DFT results

We ran r2SCAN+U on tetragonal Co2Sc2O7 [I41/a] and found that its energy above hull is 67 meV/atom and its density is 4.98 g/cm³.

When cubic Cs2TlSbCl6 [Fm-3m] is calculated with r2SCAN+rVV10, the energy above hull is 35 meV/atom, the cohesive energy is 3.10 eV/atom, the density is 3.81 g/cm³ and the formation energy with spin-orbit coupling is -1.623 eV/atom.

When Cs3CeHo2Te6 [C2/m] is calculated with r2SCAN+rVV10 (remark: 4f levels left out), the energy above hull is 4 meV/atom, the density is 5.71 g/cm³ and the net moment without the 4f moments of Ho is 0.00 μB per formula unit.

We ran r2SCAN on Th2N2S [P-3m1] and found that its energy above hull is 0.0 meV/atom, its cohesive energy is 7.16 eV/atom, its density is 8.96 g/cm³ and its formation energy with spin-orbit coupling is -2.271 eV/atom. As measured, it has a density of 9.04 g/cm³ (Ce2O2S type, X-ray density, X-ray diffraction).